Within DFT (r2SCAN), lacroixite (NaAl(PO4)F) is found to have an elastic constant (C46) of 14.4 GPa.
Within DFT (r2SCAN), CaTh3P3 (Pm-3m) is found to have a formation energy of -1.3 eV/atom.
trigonal HfS2(0001) grown on monoclinic AlNbO4(110), lattice match 2 was studied in r2SCAN+rVV10, where its work of separation equals 0.360 J/m², its shortest distance across equals 2.73 Å and its interface dipole equals -0.317 eV.
Within DFT (r2SCAN), Y2ZnGa9 (P4/mmm) is found to have a nearest neighbours (Ga–Ga) of 2.77 Å, a nearest neighbours (Zn–Ga) of 2.77 Å and a nearest neighbours (Y–Ga) of 3.02 Å.